Simulation summary

Task: estimate the r2SCAN+rVV10, harmonic, at constant volume result for Cd₃BeTe₄ (I-42m).
Answer: harmonic phonon specific heat Cph at 298 K using the r2SCAN functional 188.0 J/(mol K)